BaPdBi2 [Cmmm] | r2SCAN+rVV10 | formation energy relative to the convex hull: 49 meV per atom | atomization energy per atom: 3.65 eV atom⁻¹ | DOS at the Fermi level: 0.17 per eV per atom | Sommerfeld parameter γ from the bare DOS at EF: 1.56 mJ/(mol K²) | ρ: 8.98 g/cc | formation energy E_f calculated with spin–orbit coupling (SOC): -0.690 eV atom⁻¹
Cs3RhO4 [I4/mmm] | PBEsol+DMFT | Sommerfeld coefficient γ: 9.160 mJ/(mol K²)
SrNiAuCd [R3m], +3% biaxial strain parallel to (11-20) | PBEsol+DMFT | Sommerfeld coefficient γ: 5.468 mJ/(mol K²)
Sc8As4S3 [C2/m] | DFT (r2SCAN) | formation energy relative to the convex hull: 39 meV per atom | atomization energy per atom: 5.19 eV atom⁻¹ | DOS at the Fermi level: 0.47 per eV per atom | Sommerfeld parameter γ from the bare DOS at EF: 16.5 mJ/(mol K²) | ρ: 4.15 g/cc
ordered Mg0.5Zn0.5Sn [P4/mmm] | DFT (r2SCAN) | formation energy relative to the convex hull: 199 meV per atom | atomization energy per atom: 2.34 eV atom⁻¹ | DOS at the Fermi level: 0.38 per eV per atom | Sommerfeld parameter γ from the bare DOS at EF: 1.80 mJ/(mol K²) | ρ: 6.12 g/cc | formation energy E_f calculated with spin–orbit coupling (SOC): 0.091 eV atom⁻¹
HoBi2O4Cl [P4/mmm] | DFT (r2SCAN) | 50 K vibrational entropy: 24.0 J/(mol K) | 100 K vibrational entropy: 72.8 J/(mol K) | 200 K vibrational entropy: 155.2 J/(mol K) | 298 K vibrational entropy: 218.4 J/(mol K) | 600 K vibrational entropy: 346.4 J/(mol K) | 1000 K vibrational entropy: 445.6 J/(mol K)
Au2Cu [I4/mmm] | DFT-PBEsol | lowest zone-center optical phonon frequency (negative if imaginary): 76.38 1/cm | orientation-averaged linear thermal expansion coefficient αL(300 K): 14.23 10⁻⁶/K | mean Gruneisen parameter ⟨γ⟩ (300 K): 2.723 | Cp(300 K): 75.84 J/(mol K) | standard entropy at 298.15 K: 128.70 J/(mol K)
NbMoVCrC2 [P4mm] | PBEsol+DMFT | Sommerfeld coefficient γ: 9.072 mJ/(mol K²)
TiTa7 [P4/mmm] | PBEsol+DMFT | Sommerfeld coefficient γ: 30.976 mJ/(mol K²)
SrRuIrGa2 [I-4m2] | DFT (r2SCAN) | formation energy relative to the convex hull: 64 meV per atom | atomization energy per atom: 4.63 eV atom⁻¹ | DOS at the Fermi level: 0.56 per eV per atom | Sommerfeld parameter γ from the bare DOS at EF: 6.60 mJ/(mol K²) | ρ: 9.00 g/cc | formation energy E_f calculated with spin–orbit coupling (SOC): -0.447 eV atom⁻¹
GdAuTe2 [P-421m] | r2SCAN, harmonic | ratio of the frequencies just above and just below the lowest phonon gap in r2SCAN (1 for a gapless spectrum): 1.15 | DFT-r2SCAN zero point energy: 15.8 meV per atom | S_vib(298 K, r2SCAN): 209.2 J/(mol K)
MnPt8 [I4/mmm] | DFT (r2SCAN) | formation energy relative to the convex hull: 0.0 meV per atom | atomization energy per atom: 5.65 eV atom⁻¹ | DOS at the Fermi level: 0.87 per eV per atom | Sommerfeld parameter γ from the bare DOS at EF: 18.45 mJ/(mol K²) | ρ: 19.69 g/cc | formation energy E_f calculated with spin–orbit coupling (SOC): -0.234 eV atom⁻¹
Ta3RuPt2 [Pmma] | DFT (r2SCAN) | formation energy relative to the convex hull: 70 meV per atom | atomization energy per atom: 7.45 eV atom⁻¹ | DOS at the Fermi level: 0.85 per eV per atom | Sommerfeld parameter γ from the bare DOS at EF: 12.06 mJ/(mol K²) | ρ: 17.85 g/cc | formation energy E_f calculated with spin–orbit coupling (SOC): -0.536 eV atom⁻¹
VIr3 [I4/mmm] | PBEsol+DMFT | Sommerfeld coefficient γ: 7.796 mJ/(mol K²)
ZrV2C [Cmcm], -2.4% biaxial strain in the (010) plane | PBEsol+DMFT | Sommerfeld coefficient γ: 7.384 mJ/(mol K²)
Ta2TiAl9 [Fmmm] | PBEsol+DMFT | Sommerfeld coefficient γ: 8.74 mJ/(mol K²)
La2AgAu [Pm] | DFT (r2SCAN) | formation energy relative to the convex hull: 6 meV per atom | atomization energy per atom: 4.12 eV atom⁻¹ | DOS at the Fermi level: 0.65 per eV per atom | Sommerfeld parameter γ from the bare DOS at EF: 6.16 mJ/(mol K²) | ρ: 8.59 g/cc | formation energy E_f calculated with spin–orbit coupling (SOC): -0.595 eV atom⁻¹
mullite-type Bi2Fe4O9 | r2SCAN+U | isochoric heat capacity CV at T = 50 K: 57 J/(mol K) | isochoric heat capacity CV at T = 100 K: 132 J/(mol K) | isochoric heat capacity CV at T = 200 K: 240 J/(mol K) | isochoric heat capacity CV at T = 298 K: 294 J/(mol K) | isochoric heat capacity CV at T = 600 K: 350 J/(mol K) | isochoric heat capacity CV at T = 1000 K: 364 J/(mol K)
Cs3CePa3Se8 [R-3m] | r2SCAN+rVV10 | formation energy relative to the convex hull: 39 meV per atom | atomization energy per atom: 4.94 eV atom⁻¹ | DOS at the Fermi level: 0.51 per eV per atom | Sommerfeld parameter γ from the bare DOS at EF: 17.8 mJ/(mol K²) | ρ: 5.88 g/cc | formation energy E_f calculated with spin–orbit coupling (SOC): -1.677 eV atom⁻¹
Ag2Zn7Ga2 [C2/m] | DFT (r2SCAN) | formation energy relative to the convex hull: 79 meV per atom | atomization energy per atom: 1.93 eV atom⁻¹ | DOS at the Fermi level: 0.24 per eV per atom | Sommerfeld parameter γ from the bare DOS at EF: 6.2 mJ/(mol K²) | ρ: 7.70 g/cc
TiC (titanium monocarbide) [P63/mmc], under 4 GPa | PBEsol+DMFT | Sommerfeld coefficient γ: 1.364 mJ/(mol K²); vs lab value: TiC (B1 (NaCl type), Fm-3m) at ambient pressure: Sommerfeld coefficient 0.51 mJ/(mol K²)
melt-quenched amorphous Ge24Sb28Te23Se25 | r2SCAN+rVV10 (remark: a learned potential made the glass) | vibrational entropy at 300 K: 5.42 k_B per atom | zero point energy EZP: 21.7 meV per atom
Ba3Ag9Al2 [Immm] | DFT (r2SCAN) | formation energy relative to the convex hull: 90 meV per atom | atomization energy per atom: 2.96 eV atom⁻¹ | DOS at the Fermi level: 0.48 per eV per atom | Sommerfeld parameter γ from the bare DOS at EF: 16.0 mJ/(mol K²) | ρ: 6.81 g/cc
LaCo3Pd2 [Cmmm], uniaxial strain ∥ [010]: -1% | PBEsol+DMFT | Sommerfeld coefficient γ: 146.28 mJ/(mol K²)